1. MoCr2Si6 (#21): DFT (r2SCAN) mean electronic permittivity 27.02
2. SrMg2Ti2O7 (#44): DFT (r2SCAN) mean electronic permittivity 4.57
3. AgCd2InS4 (#8): r2SCAN+rVV10 and r2SCAN mean electronic permittivity 6.15